{"formula": "cubic yttrium oxide", "sg": "Ia3̄, cubic", "case": "Si–vacancy defect pair (Si(Y)–Vac(Y))", "xc": "DFT-r2SCAN", "remark": "the host may rearrange around Si_Y–v_Y(+1); the host may rearrange around Si_Y–v_Y(0)", "metastable (1+/0) charge transition level above the VBM [eV]": 1.01}
{"formula": "orthorhombic Y₂Mg₂Cu", "sg": "Ibam, orthorhombic", "xc": "DFT-r2SCAN", "reflectivity at 450 nm [%]": 60, "reflectivity at 550 nm [%]": 64, "reflectivity at 633 nm [%]": 64, "reflectivity at 650 nm [%]": 64}
{"formula": "orthorhombic TaMo₃Se₂S₆", "sg": "Pmm2, orthorhombic", "xc": "r2SCAN+rVV10", "D(EF) [per eV per atom]": 0.21}
{"formula": "tetragonal Sc₂CuSi₂", "sg": "P4/mbm, tetragonal", "xc": "DFT-PBEsol", "min. optical phonon freq. at Γ (imag. as negative) [cm⁻¹]": 96.04, "300 K lattice-scattering resistivity in the basal plane [μΩ·cm]": 37.98, "c-axis resistivity due to electron-phonon scattering at room temperature [μΩ·cm]": 34.63, "EPC constant λ": 0.362, "mean free path of electrons at room temperature [nm]": 4.871}
{"formula": "monoclinic strontium yttrium niobate", "sg": "P2₁/c, monoclinic", "xc": "DFT-r2SCAN", "Vzz at the Sr nucleus [×10²¹ V/m²]": -4.68, "asymmetry parameter η of the Sr EFG tensor": 0.27, "unsigned quadrupole coupling constant (QCC) of Sr [MHz]": 34.5, "Sr NQR frequency ν_NQR (highest line) [MHz]": 5.71, "Vzz at the Y nucleus [×10²¹ V/m²]": 1.49, "asymmetry parameter η of the Y EFG tensor": 0.24}
{"formula": "tetragonal Th₃Ge₂", "sg": "P4/mbm, tetragonal", "xc": "DFT-r2SCAN", "remark": "without LO-TO splitting", "ω_max(Γ) [cm⁻¹]": 172}
{"formula": "monoclinic Sr₂In₃Ge", "sg": "Cm, monoclinic", "xc": "DFT-r2SCAN", "interband ε2 at 0.5 eV": 32, "interband ε2 at 0.75 eV": 29, "interband ε2 at 1 eV": 24, "interband ε2 at 1.25 eV": 26, "interband ε2 at 1.5 eV": 27, "interband ε2 at 2 eV": 26}
{"formula": "AgSbF6", "sg": "Ia-3", "case": "electrons", "xc": "HSE06 with spin–orbit coupling", "S (600 K, doping 1e+18 cm⁻³) [μV/K]": -509, "S (600 K, doping 1e+19 cm⁻³) [μV/K]": -313, "S (600 K, doping 1e+20 cm⁻³) [μV/K]": -134}
{"formula": "monoclinic Ba₅SrAg₃", "sg": "C2/m, monoclinic", "xc": "DFT-r2SCAN", "Ba 5d contribution to N(EF) in states per eV per Ba atom": 1.20, "Sr 4d contribution to N(EF) in states per eV per Sr atom": 0.80, "Ag 4d contribution to N(EF) in states per eV per Ag atom": 0.033}
{"formula": "monoclinic KVP₄O₁₂", "sg": "C2/m, monoclinic", "xc": "r2SCAN+U", "total magnetic moment per atom [Bohr magnetons per atom]": 0.11}
{"formula": "wurtzite beryllium oxide", "sg": "P6₃mc, hexagonal", "case": "+2% [11̄00] uniaxial strain, lateral dimensions fixed", "experiment": "unstrained BeO (P63mc): refractive index 1.724 (at 589 nm); unstrained BeO (wurtzite, P63mc): exciton binding energy 175 meV, or 0.175 eV", "xc": "G0W0+BSE", "binding energy E_bind of the lowest momentum-direct exciton [eV]": 0.681, "energy of the first bright exciton [eV]": 10.28, "n_BSE(589 nm)": 1.735}
{"formula": "orthorhombic RbTlAu₂Se₂", "sg": "Amm2, orthorhombic", "xc": "r2SCAN+rVV10", "energy above hull (E_hull) [meV/atom]": 22, "cohesive energy Ec [eV per atom]": 3.23, "crystal density [g/cm^3]": 7.84, "E_form (SOC) [eV per atom]": -0.494}
{"formula": "monoclinic ErCrO₄(OH)", "sg": "P2₁/c, monoclinic", "xc": "DFT-r2SCAN", "remark": "4f levels left out", "energy above hull (E_hull) [meV/atom]": 0.0, "crystal density [g/cm^3]": 5.36}
{"formula": "cubic Ti₃SnH", "sg": "Pm3̄m, cubic", "xc": "MACE-MPA-0 (machine-learned potential)", "formation energy [eV per atom]": -0.43}
{"formula": "orthorhombic BaMgH₄", "sg": "Cmcm, orthorhombic", "case": "temp. 300 K", "xc": "DFT-r2SCAN", "volumetric specific heat at constant volume [MJ/(m³ K)]": 1.64, "cubic-to-harmonic force ratio in percent at classical thermal displacements": 19}
{"formula": "monoclinic cesium tetraiodoferrate(III)", "sg": "P2₁/c, monoclinic", "xc": "r2SCAN+U+rVV10", "calculated bandgap [eV]": 1.44}
{"formula": "Zn2Ga2O5", "sg": "R3m", "case": "-1.5% biaxial strain in the (10-10) plane", "xc": "DFT-r2SCAN", "min. optical phonon freq. at Γ (imag. as negative) [cm⁻¹]": 61.38}
{"formula": "monoclinic Cs₂Hg₃I₈", "sg": "Cm, monoclinic", "xc": "rev-vdW-DF2", "formation energy [eV per atom]": -0.69}
{"formula": "CsFeO2", "sg": "Fd-3m", "xc": "r2SCAN+U", "crystal density [g/cm^3]": 4.71, "formation energy with respect to competing phases [meV/atom]": 23}
{"formula": "rhombohedral CsRbK₂MgAs₂", "sg": "R3m, rhombohedral", "xc": "MACE-MPA-0 (machine-learned potential)", "elastic stiffness c44 [GPa]": 5.30, "polycrystalline Poisson's ratio ν (Hill average)": 0.317, "polycrystalline P-wave velocity [km/s]": 2.782, "transverse acoustic velocity vT in polycrystalline form [km/s]": 1.441, "θD^el [K]": 135.8}
{"formula": "CrB-type YSi", "sg": "Cmcm", "xc": "DFT-r2SCAN", "bare conduction-electron plasma energy Ep [eV]": 3.78, "minimum unscreened plasma energy over polarizations [eV]": 2.05, "ħω of the lowest plasmon [eV]": 14.92, "fraction of incident sunlight absorbed by an opaque specimen [%]": 52, "visible transmittance T_vis at a film thickness of 10 nm [%]": 32, "hyperbolic window width [eV]": 0.38}
{"formula": "orthorhombic ordered Cd₀.₂₅Zn₀.₇₅S", "sg": "Pmn2₁, orthorhombic", "xc": "strained cells' levels (r2SCAN, without spin-orbit coupling)", "hole deformation potential [eV]": 1.8}
{"formula": "monoclinic SrRuSn₂", "sg": "P2₁/m, monoclinic", "xc": "DFT-r2SCAN", "average interband contribution to Im(ε) in the 800–2500 nm range": 24}
{"formula": "rhombohedral Mg₇S₂Te₅", "sg": "R3m, rhombohedral", "xc": "GW (G0W0@PBE)", "calculated bandgap [eV]": 2.87}
{"formula": "monoclinic rubidium tetrachloroaurate", "sg": "C2/c, monoclinic", "xc": "r2SCAN+rVV10", "b-axis hole effective mass [m₀]": 2.8, "hole effective mass at 2° from the a* axis [m₀]": 6.4, "hole mass 2° off the c-axis [m₀]": 7.9}
{"formula": "tetragonal YMnRuGe₂(001)", "sg": "I4̄m2, tetragonal", "case": "terminated by Y over Ge and, on the other side, terminated by Ge over MnRu", "xc": "DFT-r2SCAN", "average surface energy [J/m^2]": 1.51, "average tensile surface stress (τ11 + τ22)/2 [N/m]": 0.1}
{"formula": "monoclinic C₇H₁₀N₂O₆", "sg": "P2₁, monoclinic", "xc": "r2SCAN+rVV10", "electron band mass [m₀]": 7.60}
{"formula": "chalcopyrite AgAlSe2", "sg": "I-42d", "experiment": "density 5.07 g/cm³ (chalcopyrite, X-ray)", "xc": "DFT-r2SCAN", "energy above hull (E_hull) [meV/atom]": 0.0, "cohesive energy Ec [eV per atom]": 3.62, "crystal density [g/cm^3]": 4.94}
{"formula": "monoclinic Cu₂SiS₃", "case": "mobile electrons", "xc": "HSE06 with spin–orbit coupling", "S (300 K, doping 1e+18 cm⁻³) [μV/K]": -557, "S (300 K, doping 1e+19 cm⁻³) [μV/K]": -361, "S (300 K, doping 1e+20 cm⁻³) [μV/K]": -181, "S (300 K, doping 1e+21 cm⁻³) [μV/K]": -53}
{"formula": "AgGa(Te₁₋ₓSₓ)₂ (x = 0.9)", "sg": "I4̄2d, tetragonal", "case": "chemically disordered alloy", "xc": "DFT-HSE06", "calculated Eg (with SOC) [eV]": 1.90}
{"formula": "tetragonal Ir₂MoGa", "sg": "P4/mmm, tetragonal", "xc": "DFT-r2SCAN", "bare conduction-electron plasma energy Ep [eV]": 6.00, "minimum unscreened plasma energy over polarizations [eV]": 5.92, "fraction of incident sunlight absorbed by an opaque specimen [%]": 39, "visible transmittance T_vis at a film thickness of 10 nm [%]": 13, "hyperbolic window width [eV]": 0.00, "average interband contribution to Im(ε) in the 800–2500 nm range": 27}
{"formula": "tetragonal YNiHgSi₂", "sg": "I4̄m2, tetragonal", "xc": "DFT (LDA)", "remark": "without LO-TO splitting", "ω_max(Γ) [cm⁻¹]": 493}